First-principles data

1. CaB<sub>2</sub>HfO<sub>6</sub> [R-3c]: hybrid DFT (HSE06) volume of the conventional unit cell (hexagonal axes, Z = 6) 684.8 Å³
2. ordered Ba<sub>0.5</sub>Sr<sub>0.5</sub>Ga [P2<sub>1</sub>/m]: DFT (r2SCAN) conventional cell volume 296.1 Å³, number of atoms in the cell 8
3. La<sub>2</sub>NiAl<sub>4</sub>Ge<sub>2</sub> [I4/mmm]: vdW-DF2 unit-cell volume (18 atoms) 396.2 Å³, volume per atom 22.01 Å³
4. NaTl2CrCl6 [P-3m1]: r²SCAN+rVV10 volume of the conventional unit cell (Z = 1) 266.2 Å³
5. WSi<sub>3</sub>C<sub>4</sub> [P3m1]: DFT-PBE unit cell volume (8 atoms) 89.05 Å³
6. CsNa<sub>2</sub>Bi [Fm-3m]: DFT (LDA) unit cell volume 505.8 Å³, number of formula units Z 4, volume per atom 31.61 Å³
7. 1T-PtSe<sub>2</sub>: PBE+D3(BJ) volume of the conventional unit cell 59.20 Å³, number of formula units Z 1
8. PtIn<sub>4</sub> [I4<sub>1</sub>/amd]: DFT (r2SCAN) unit cell volume (20 atoms) 489.0 Å³